First-principles data

At the r2SCAN level, SrAgSn3 (space group #107) shows a unit-cell volume of 281.3 Å³, a number of formula units Z of 2 and a volume per atom of 28.13 Å³.
At the r2SCAN+rVV10 level, HfPt2B2 (space group #139) shows a cell volume of 124.5 Å³ and a number of formula units Z of 2.
At the PBE+U level, Mg3CoGe2O8 (space group #14) shows a conventional cell volume of 316.4 Å³ and a number of formula units Z of 2.
At the r2SCAN level, SbF5 (space group #87) shows a cell volume V (Z = 2) of 169.8 Å³ and a volume per atom of 14.15 Å³.
At the PBEsol level, InGa2Sb3 (space group #119) shows a cell volume (12 atoms) of 367.1 Å³.
According to r2SCAN, Na5CoO2(CO3) (space group #25) has a volume of the unit cell of 176.8 Å³ and a number of formula units Z of 1.
At the PBEsol level, Zr5GeSb3 (space group #193) shows a cell volume (Z = 2) of 369.9 Å³.
At the r2SCAN level, MnFeAs (space group #189) shows a unit-cell volume (9 atoms) of 117.7 Å³.
At the vdW-DF3-opt2 level, AgMg2GaS4 (space group #121) shows a volume of the conventional unit cell of 353.6 Å³ and a number of formula units Z of 2.
According to N12, RhCo3 (space group #123) has a conventional cell volume (Z = 1) of 45.63 Å³.
According to r2SCAN, Sc2Y2GaP5 (space group #166) has a unit cell volume (hexagonal axes) of 603.2 Å³ and a number of atoms in the cell of 30.
At the PET-OMat-S (machine-learned potential) level, GeC5 (space group P3m1) shows a volume of the conventional unit cell (6 atoms) of 46.37 Å³.